Computed values

With r²SCAN, we obtain for ZnV2O6 [Amm2] (-1% biaxial strain in the (001) plane) a longest V–neighbour distance in the first coordination sphere of 1.839 Å and a relative change in the (001) interplanar spacing of 1.055 %.

Calculations on O$_8$V$_2$Zn$_3$ [P-1] with r²SCAN yield a longest V–neighbour distance in the first coordination sphere of 1.748 Å.